Computed values

Task: estimate the DEVSIM, from AMSET on HSE06's bands result for wurtzite gallium(III) arsenide (P6_3mc) (carriers: electrons, level: amset-hse06, length: 16, thickness: 5, oxide: 1, gates: 2, supply: 0.7, off: -8).
Answer: n-channel I_ON 1506 μA/μm